Simulation summary

Calculations on GaHg₂LiTe₄ (#121) with r2SCAN meta-GGA yield a unit-cell volume (Z = 2) of 523.4 Å³. Calculations on RaGe2Br6 (Cmmm) with r²SCAN+rVV10 yield a unit-cell volume (Z = 2) of 635.6 Å³. Calculations on HfIN (#59) with r²SCAN+rVV10 yield a unit-cell volume (6 atoms) of 142.4 Å³. Calculations on CO₄Sn (#125) with MACE-MPA-0 (machine-learned potential) yield a unit-cell volume of 111.5 Å³ and a number of atoms in the cell of 12. Calculations on D024 Pd₃Zr with DFT (PBE) yield a unit-cell volume (16 atoms) of 261.4 Å³. Calculations on Al₃As₄B (#215) with PET-OMat-S (machine-learned potential) yield a unit-cell volume (8 atoms) of 167.7 Å³. With DFT (PBE), we obtain for V8Pt (P-3m1) a unit-cell volume of 122.1 Å³ and a number of formula units Z of 1. With DFT (PBE), we obtain for ordered Sn₀.₂Si₀.₈C (#8) a unit-cell volume of 232.1 Å³, a number of atoms in the cell of 20 and a volume per atom of 11.60 Å³. With MACE-MPA-0 (machine-learned potential), we obtain for PTa (#194) a unit-cell volume (4 atoms) of 61.20 Å³. With rev-vdW-DF2, we obtain for GeSb₂Te₄ (#160) a unit-cell volume (hexagonal axes, Z = 3) of 654.8 Å³. With DFT (PBEsol), we obtain for GdMnO3 (Pnma) a unit-cell volume of 223.2 Å³, a number of atoms in the cell of 20 and a volume per atom of 11.16 Å³. Calculations on MgS₂Sc (#166) with DFT (PBEsol) yield a unit-cell volume (hexagonal axes) of 206.8 Å³ and a number of formula units Z of 3. With r2SCAN meta-GGA, we obtain for Al₂Cu₃Sc (#164) a unit-cell volume of 86.46 Å³ and a number of atoms in the cell of 6. With PET-OMAD-S (machine-learned potential), we obtain for AsRb₃ (#194) a unit-cell volume (Z = 2) of 334.4 Å³ and a volume per atom of 41.79 Å³. Calculations on AgAl₂PtTi₂ (#187) with SCAN+rVV10 yield a unit-cell volume (6 atoms) of 92.17 Å³. With DFT (PBEsol), we obtain for BrF₂Li (#194) a unit-cell volume of 120.8 Å³ and a number of atoms in the cell of 8. Calculations on CaTi2O4 (Cmcm) with DFT (PBEsol) yield a unit-cell volume of 293.7 Å³ and a number of atoms in the cell of 28. Calculations on CaO₂Sr (#123) with r2SCAN meta-GGA yield a unit-cell volume of 62.36 Å³, a number of formula units Z of 1 and a volume per atom of 15.59 Å³. Calculations on MgTe (#129) with optB86b-vdW yield a unit-cell volume of 123.2 Å³ and a number of atoms in the cell of 4. With DFT-LDA, we obtain for B₆PSb₅ (#156) a unit-cell volume (Z = 1) of 199.1 Å³. With BEEF-vdW, we obtain for LuNiSi₃ (#65) a unit-cell volume of 317.6 Å³ and a number of atoms in the cell of 20. With DFT (PBEsol), we obtain for Lu2ScO2 (I4/mmm) a unit-cell volume (Z = 2) of 211.3 Å³ and a volume per atom of 21.13 Å³. With r2SCAN meta-GGA, we obtain for BiRuSbO6 (P-31c) a unit-cell volume of 238.3 Å³ and a number of atoms in the cell of 18. Calculations on Hf2CrMn3 (R-3m) with MACE-MPA-0 (machine-learned potential) yield a unit-cell volume (hexagonal axes, 18 atoms) of 262.4 Å³.